{"compound": "CsCN", "space_group": "No. 59", "method": "hybrid DFT (HSE06)", "volume [Å³ per atom]": 31.9}
{"compound": "Eu2O2(SO4)", "space_group": "No. 15", "method": "r2SCAN+D4", "magnetic moment [μB per atom]": 1.33}
{"compound": "Ho5Rh3", "space_group": "No. 193", "method": "DFT (r2SCAN)", "colour CIELAB (L*)": 78, "colour CIELAB (a*)": 2, "colour CIELAB (b*)": 2, "colour CIELAB (C*)": 3}
{"compound": "Ba2Ir2Sn", "space_group": "No. 15", "method": "DFT (r2SCAN)", "mean Bader charge (Ba) [e]": 1.19, "mean Bader charge (Ir) [e]": -1.19, "mean Bader charge (Sn) [e]": 0.00}
{"compound": "Ba2CuNiGe6", "space_group": "No. 38", "system": "under 4 GPa pressure", "method": "MACE-MPA-0 (machine-learned potential)", "lowest optical phonon at the zone centre (negative if imaginary) [cm⁻¹]": 69.19}
{"compound": "In2TeSe2", "space_group": "No. 109", "method": "r2SCAN + spin-orbit coupling", "valence spin splitting [meV]": 0.00, "conduction spin splitting [meV]": 5, "conduction spin splitting coefficient α [eV Å]": 0.32}
{"compound": "PrCuGa3", "space_group": "I4mm", "method": "DFT (r2SCAN)", "field gradient Vzz (Cu) [×10²¹ V/m²]": -0.43, "field gradient's asymmetry (Cu)": 0.00, "quadrupole coupling size (Cu) [MHz]": 2.31, "highest NQR line (Cu) [MHz]": 1.16}
{"compound": "V2PdLi", "space_group": "No. 123", "method": "DFT-PBEsol", "lowest optical phonon at the zone centre (negative if imaginary) [cm⁻¹]": 107.9}
{"compound": "R-3m Bi2GeTe4(0001) deposited on P4_2/mnm GeO2(100)", "method": "r2SCAN+rVV10 with HSE06 band edges", "valence offset (film less substrate) [eV]": 3.78}
{"compound": "Al4SiC4", "space_group": "No. 186", "method": "r2SCAN's bands fitted to HSE06's (with spin-orbit coupling)", "band gap of the bands used, in HSE06 with spin-orbit coupling [eV]": 1.93}
{"compound": "Fm-3m CaO(100) on Pnma SrY2O4(001)", "method": "r2SCAN+rVV10 with HSE06 band edges", "valence offset (film less substrate) [eV]": 0.314, "conduction offset (film less substrate) [eV]": 0.325}
{"compound": "Sn6Te3Se2S", "space_group": "No. 12", "method": "r2SCAN+rVV10", "interband ε2 (0.5 eV)": 12, "interband ε2 (0.75 eV)": 17, "interband ε2 (1 eV)": 29, "interband ε2 (1.25 eV)": 36, "interband ε2 (1.5 eV)": 49, "interband ε2 (2 eV)": 55}
{"compound": "HfZrN", "space_group": "No. 31", "method": "DFT (r2SCAN)", "redness a* less yellowness b*": 5.8}
{"compound": "Ti2CN4", "space_group": "No. 2", "method": "r2SCAN+rVV10", "density [g/cm³]": 3.13, "energy above competing phases [meV/atom]": 91, "cohesive energy [eV/atom]": 6.35, "states at Fermi level [per eV per atom]": 0.14}
{"compound": "Cs3AgS2", "space_group": "No. 167", "method": "r2SCAN+rVV10", "hole mass (in the ab plane) [m_e]": 2.9, "hole mass (along c) [m_e]": 2.7}
{"compound": "PuTa6Cl18", "space_group": "No. 148", "method": "r2SCAN+U", "magnetic moment [μB per atom]": 0.16}
{"compound": "Fe2Co3Ge", "space_group": "No. 164", "system": "(10-10)-oriented surface, slab thickness = 13.8 Å", "method": "HISS", "density of states within about 0.2 eV of the Fermi level [states/eV per atom]": 0.152, "spin polarisation near the Fermi level [%]": 38.60, "largest spin moment on one atom [μB]": 3.354}
{"compound": "MnGa2MoO6", "space_group": "No. 15", "method": "r2SCAN+U", "Neel temperature [K]": 18, "mean field temperature [K]": 64, "Curie Weiss temperature [K]": -59, "magnon bandwidth [meV]": 7.2, "fastest magnon speed [km/s]": 2.0, "slowest magnon speed [km/s]": 1.2}
{"compound": "Y4Rh3Pd", "space_group": "P4/mmm", "method": "HISS", "calculated band gap [eV]": 0.00}
{"compound": "Sb4Se3", "space_group": "No. 166", "system": "ε_biax = -3% in the (0001) plane", "method": "HSE06+D3(BJ)", "volume [Å³ per atom]": 25.7}
{"compound": "La2MgAlO6", "space_group": "R-3", "method": "DFT (r2SCAN)", "mean Bader charge (La) [e]": 2.14, "mean Bader charge (Mg) [e]": 1.75, "mean Bader charge (Al) [e]": 2.59, "mean Bader charge (O) [e]": -1.44}
{"compound": "La2MgTiO6", "space_group": "C2/m", "method": "r2SCAN shifted to the HSE06 gap", "refractive index at 589 nm (perpendicular to the bc plane)": 2.15, "refractive index at 589 nm (along b)": 2.16, "refractive index at 589 nm (along c)": 2.20}
{"compound": "BiAsN", "space_group": "No. 8", "method": "r2SCAN+rVV10", "electron mass within layers [m_e]": 0.21, "electron density of states mass [m_e]": 1.5, "effective density of conduction states at 300 K [per cm³]": 4.6e+19, "distance to the next conduction band [eV]": 0.70, "hole mass [m_e]": 0.64, "hole mass within layers [m_e]": 0.43}
{"compound": "Fm-3m NaI(100) on a Fddd BaAu2P4(001) substrate, fit 2", "method": "r2SCAN+rVV10", "shortest distance across [Å]": 3.01}